{"formula": "trigonal SnGe4Si7", "sg": "#156", "case": "neutral tin-on-silicon antisite defect (site 5 of 7), supercell size: 36 atoms, reference: pure elements", "xc": "DFT-r2SCAN", "energy of formation [eV]": 0.25}
{"formula": "hexagonal BiPa2S6", "sg": "#189", "case": "non-spin-polarized", "xc": "r²SCAN+rVV10", "mass density [g/cm^3]": 7.77, "cohesive energy [eV per atom]": 5.20, "DOS(EF) [per eV per atom]": 0.599}
{"formula": "tetragonal CaSnF4", "sg": "#123", "xc": "DFT-r2SCAN", "B0 [GPa]": 83}
{"formula": "trigonal Ni3Bi2", "sg": "#164", "xc": "r²SCAN+rVV10", "average QTAIM charge of Ni [e]": -0.17, "average QTAIM charge of Bi [e]": 0.26}
{"formula": "δ-potassium hexafluoroaluminate", "xc": "r²SCAN shifted to the HSE06 gap", "refractive index extrapolated to infinite wavelength": 1.38, "ion-clamped dielectric constant": 1.90, "real part of the complex refractive index at 589 nm": 1.38, "Abbe number (νd)": 120, "absorption threshold for vertical transitions at α = 1 μm⁻¹ [eV]": 9.21, "calculated absorption onset energy minus bandgap [eV]": 0.50, "observed": "K3AlF6 (I41/a): refractive index = 1.377 (at 589 nm)"}
{"formula": "rhombohedral Cs2Pb3HgBr8", "sg": "#160", "xc": "r²SCAN+rVV10", "ΔE_hull [meV per atom]": 131, "cohesive energy [eV per atom]": 2.85, "mass density [g/cm^3]": 4.72, "formation enthalpy with spin-orbit coupling [eV per atom]": -1.103}
{"formula": "delafossite copper scandium oxide", "sg": "#166", "xc": "TASK", "median photon energy of the optical transitions [eV]": 7.075}
{"formula": "hexagonal HfRuSi", "sg": "#189", "xc": "DFT-r2SCAN", "shear modulus G [GPa]": 116, "tensile modulus [GPa]": 295, "negative ratio of transverse to axial strain": 0.27, "mass density [g/cm^3]": 11, "bulk modulus [GPa]": 214, "elastic anisotropy index Aᵁ": 0.20}
{"formula": "orthorhombic Sr3SnAs4", "sg": "#62", "case": "tellurium substituting for arsenic, 4c site (0.02, 0.25, 0.39), most favorable growth conditions for this defect", "xc": "r²SCAN+rVV10 with HSE06 band edges", "remark": "further charges may be stable", "formation energy E_f of the defect with charge +1 for a Fermi level at the top of the valence band [eV]": 0.33, "formation energy E_f of the defect with charge 0 for a Fermi level at the top of the valence band [eV]": 1.32}
{"formula": "tetragonal ScRuPdAl", "sg": "#99", "xc": "DFT-r2SCAN", "heat of formation [eV per atom]": -0.86}
{"formula": "Sc3HfAu4", "sg": "R-3m", "xc": "DFT-r2SCAN", "bare conduction-electron plasma energy Ep [eV]": 4.75, "minimum unscreened ħω_p over polarizations [eV]": 4.62, "energy of the lowest-lying plasmon [eV]": 12.15, "quasi-static Q_LSPR (−ε1/ε2) at 633 nm": 0.35, "solar absorptance αs (opaque) [%]": 43, "daylight transmission at 10 nm thickness [%]": 55}
{"formula": "orthorhombic Ti2AuGa3", "sg": "#44", "xc": "DFT-r2SCAN", "avg. Im ε_inter for λ from 800 to 2500 nm": 39}